DFT results

Fe$_{4}$Ir (I4/m, No. 87) by DFT (r2SCAN) => elastic constant C$_{11}$ 302 GPa, elastic constant C$_{12}$ 147 GPa, elastic constant C$_{13}$ 164 GPa, elastic constant C$_{33}$ 298 GPa, elastic constant C$_{44}$ 122 GPa, elastic constant C$_{66}$ 76.4 GPa
ZrSe$_{2}$S (P2$_{1}$/m, No. 11) by r2SCAN+rVV10 => elastic constant C$_{44}$ 19.2 GPa, elastic constant C$_{55}$ 9.5 GPa, elastic constant C$_{66}$ 19.6 GPa, elastic constant C$_{15}$ -0.4 GPa, elastic constant C$_{25}$ 0.1 GPa, elastic constant C$_{35}$ 0.8 GPa
ordered Zr$_{0.5}$Ti$_{0.5}$Cr$_{2}$ (P-3m1, No. 164) by DFT (r2SCAN) => elastic constant C$_{11}$ 195 GPa, elastic constant C$_{12}$ 80.5 GPa, elastic constant C$_{13}$ 80.7 GPa, elastic constant C$_{33}$ 207 GPa, elastic constant C$_{44}$ 45.8 GPa, elastic constant C$_{14}$ 0.8 GPa
HoWB$_{4}$ (Pbam, No. 55) by DFT (r2SCAN) => elastic constant C$_{11}$ 514 GPa, elastic constant C$_{12}$ 93.0 GPa, elastic constant C$_{13}$ 105 GPa, elastic constant C$_{22}$ 509 GPa, elastic constant C$_{23}$ 115 GPa, elastic constant C$_{33}$ 453 GPa
Ba(VO)$_{2}$(PO$_{4}$)$_{2}$ (P2$_{1}$/c, No. 14) by r2SCAN+U => elastic constant C$_{46}$ -3.2 GPa
CaRh$_{2}$Ga$_{3}$ (Cmcm, No. 63) by DFT (r2SCAN) => elastic constant C$_{44}$ 56.8 GPa, elastic constant C$_{55}$ 27.1 GPa, elastic constant C$_{66}$ 31.4 GPa
AgGaGe$_{2}$Se$_{6}$ (Cc, No. 9) by r2SCAN+rVV10 => elastic constant C$_{44}$ 13.5 GPa, elastic constant C$_{55}$ 7.1 GPa, elastic constant C$_{66}$ 20.5 GPa, elastic constant C$_{15}$ 0.3 GPa, elastic constant C$_{25}$ -2.0 GPa, elastic constant C$_{35}$ 2.6 GPa
Zr$_{3}$Mn$_{2}$In$_{3}$ (P-62m, No. 189) by DFT (r2SCAN) => elastic constant C$_{11}$ 159 GPa, elastic constant C$_{12}$ 51.6 GPa, elastic constant C$_{13}$ 70.6 GPa, elastic constant C$_{33}$ 125 GPa, elastic constant C$_{44}$ 67.8 GPa
Sc$_{2}$PtAl (P4/mmm, No. 123) by DFT (r2SCAN) => elastic constant C$_{11}$ 156 GPa, elastic constant C$_{12}$ 106 GPa, elastic constant C$_{13}$ 80.4 GPa, elastic constant C$_{33}$ 140 GPa, elastic constant C$_{44}$ 69.4 GPa, elastic constant C$_{66}$ 79.8 GPa
PbV6O11 (Cc) by r2SCAN+U => elastic constant C$_{46}$ 5.8 GPa
HfTa$_{5}$Nb$_{4}$ (P4/mmm, No. 123) by DFT (r2SCAN) => elastic constant C$_{11}$ 262 GPa, elastic constant C$_{12}$ 124 GPa, elastic constant C$_{13}$ 143 GPa, elastic constant C$_{33}$ 244 GPa, elastic constant C$_{44}$ 41.9 GPa, elastic constant C$_{66}$ 50.3 GPa
NiPd$_{4}$In (C2/m, No. 12) by DFT (r2SCAN) => elastic constant C$_{46}$ -18.0 GPa
CdZnSi$_{2}$P$_{4}$ (I-4, No. 82) by DFT (r2SCAN) => elastic constant C$_{11}$ 136 GPa, elastic constant C$_{12}$ 60.3 GPa, elastic constant C$_{13}$ 67.6 GPa, elastic constant C$_{33}$ 128 GPa, elastic constant C$_{44}$ 65.9 GPa, elastic constant C$_{66}$ 63.1 GPa
C10H7Cl2NO (P-1) by r2SCAN+rVV10 => elastic constant C$_{11}$ 19.5 GPa, elastic constant C$_{12}$ 5.8 GPa, elastic constant C$_{13}$ 8.3 GPa, elastic constant C$_{22}$ 32.7 GPa, elastic constant C$_{23}$ 7.7 GPa, elastic constant C$_{33}$ 27.7 GPa
Gd$_{2}$Cu(SO$_{4}$)$_{2}$(TeO$_{3}$)$_{2}$ (P-1, No. 2) by DFT (r2SCAN) => elastic constant C$_{44}$ 34.1 GPa, elastic constant C$_{55}$ 46.8 GPa, elastic constant C$_{66}$ 29.5 GPa, elastic constant C$_{14}$ 8.4 GPa, elastic constant C$_{15}$ 0.2 GPa, elastic constant C$_{16}$ 11.1 GPa
LaRuAl$_{4}$Ge$_{2}$ (P4/mmm, No. 123) by DFT (r2SCAN) => elastic constant C$_{11}$ 178 GPa, elastic constant C$_{12}$ 65.8 GPa, elastic constant C$_{13}$ 61.2 GPa, elastic constant C$_{33}$ 154 GPa, elastic constant C$_{44}$ 56.0 GPa, elastic constant C$_{66}$ 55.1 GPa
Rb$_{2}$Rh(NO$_{3}$)$_{5}$·H$_{2}$O (P-1, No. 2) by DFT (r2SCAN) => elastic constant C$_{44}$ 10.6 GPa, elastic constant C$_{55}$ 10.8 GPa, elastic constant C$_{66}$ 10.4 GPa, elastic constant C$_{14}$ 3.5 GPa, elastic constant C$_{15}$ -2.9 GPa, elastic constant C$_{16}$ -1.8 GPa
Nb$_{4}$Rh$_{5}$As$_{5}$ (I-4, No. 82) by DFT (r2SCAN) => elastic constant C$_{11}$ 221 GPa, elastic constant C$_{12}$ 125 GPa, elastic constant C$_{13}$ 137 GPa, elastic constant C$_{33}$ 216 GPa, elastic constant C$_{44}$ 70.4 GPa, elastic constant C$_{66}$ 55.7 GPa
TlCl (Cmcm, No. 63) by r2SCAN+rVV10 => elastic constant C$_{11}$ 32.6 GPa, elastic constant C$_{12}$ 11.9 GPa, elastic constant C$_{13}$ 26.5 GPa, elastic constant C$_{22}$ 39.5 GPa, elastic constant C$_{23}$ 20.2 GPa, elastic constant C$_{33}$ 37.9 GPa
K$_{2}$Co$_{3}$S$_{4}$ (Fmmm, No. 69) by DFT (r2SCAN) => elastic constant C$_{11}$ 90.2 GPa, elastic constant C$_{12}$ 39.2 GPa, elastic constant C$_{13}$ 10.4 GPa, elastic constant C$_{22}$ 93.7 GPa, elastic constant C$_{23}$ 13.0 GPa, elastic constant C$_{33}$ 31.7 GPa
BaSb$_{2}$O$_{4}$ (C2/m, No. 12) by r2SCAN+rVV10 => elastic constant C$_{11}$ 37.6 GPa, elastic constant C$_{12}$ 13.0 GPa, elastic constant C$_{13}$ 11.2 GPa, elastic constant C$_{22}$ 114 GPa, elastic constant C$_{23}$ 16.7 GPa, elastic constant C$_{33}$ 26.2 GPa
Mg$_{2}$Ni$_{2}$Ga$_{3}$ (C2/m, No. 12) by DFT (r2SCAN) => elastic constant C$_{44}$ 82.6 GPa, elastic constant C$_{55}$ 50.5 GPa, elastic constant C$_{66}$ 42.9 GPa, elastic constant C$_{15}$ -3.1 GPa, elastic constant C$_{25}$ -0.8 GPa, elastic constant C$_{35}$ 35.0 GPa
ScHf5P6 (C2/m) by DFT (r2SCAN) => elastic constant C$_{44}$ 121 GPa, elastic constant C$_{55}$ 121 GPa, elastic constant C$_{66}$ 88.0 GPa, elastic constant C$_{15}$ -45.4 GPa, elastic constant C$_{25}$ 45.7 GPa, elastic constant C$_{35}$ 0.5 GPa
La4AgO7 (C2/m) by DFT (r2SCAN) => elastic constant C$_{11}$ 238 GPa, elastic constant C$_{12}$ 125 GPa, elastic constant C$_{13}$ 76.4 GPa, elastic constant C$_{22}$ 239 GPa, elastic constant C$_{23}$ 57.4 GPa, elastic constant C$_{33}$ 140 GPa
FePtInO$_{6}$ (P4$_{2}$nm, No. 102) by r2SCAN+U => elastic constant C$_{11}$ 200 GPa, elastic constant C$_{12}$ 171 GPa, elastic constant C$_{13}$ 141 GPa, elastic constant C$_{33}$ 362 GPa, elastic constant C$_{44}$ 79.9 GPa, elastic constant C$_{66}$ 131 GPa
Ni$_{3}$Cu (Cmmm, No. 65) by DFT (r2SCAN) => elastic constant C$_{44}$ 133 GPa, elastic constant C$_{55}$ 47.5 GPa, elastic constant C$_{66}$ 129 GPa
GdY$_{15}$O$_{24}$ (C2, No. 5) by DFT (r2SCAN) => elastic constant C$_{46}$ -0.1 GPa
WNi4P16 (C2/c) by DFT (r2SCAN) => elastic constant C$_{44}$ 82.9 GPa, elastic constant C$_{55}$ 98.7 GPa, elastic constant C$_{66}$ 86.3 GPa, elastic constant C$_{15}$ 13.5 GPa, elastic constant C$_{25}$ -7.4 GPa, elastic constant C$_{35}$ -1.9 GPa
C$_{7}$H$_{6}$ClNS (P-1, No. 2) by r2SCAN+rVV10 => elastic constant C$_{44}$ 7.6 GPa, elastic constant C$_{55}$ 6.6 GPa, elastic constant C$_{66}$ 5.7 GPa, elastic constant C$_{14}$ -1.1 GPa, elastic constant C$_{15}$ 0.2 GPa, elastic constant C$_{16}$ -0.6 GPa
Sr$_{5}$NbN$_{4}$F$_{2}$ (Amm2, No. 38) by DFT (r2SCAN) => elastic constant C$_{44}$ 18.0 GPa, elastic constant C$_{55}$ 25.5 GPa, elastic constant C$_{66}$ 30.6 GPa
Co(OH)$_{2}$ (C2/m, No. 12) by r2SCAN+U+rVV10 => elastic constant C$_{44}$ 33.4 GPa, elastic constant C$_{55}$ 34.0 GPa, elastic constant C$_{66}$ 41.9 GPa, elastic constant C$_{15}$ -5.7 GPa, elastic constant C$_{25}$ 2.8 GPa, elastic constant C$_{35}$ 2.8 GPa
YScSn (I4/mmm, No. 139) by DFT (r2SCAN) => elastic constant C$_{11}$ 109 GPa, elastic constant C$_{12}$ 46.9 GPa, elastic constant C$_{13}$ 37.3 GPa, elastic constant C$_{33}$ 156 GPa, elastic constant C$_{44}$ 37.8 GPa, elastic constant C$_{66}$ 56.8 GPa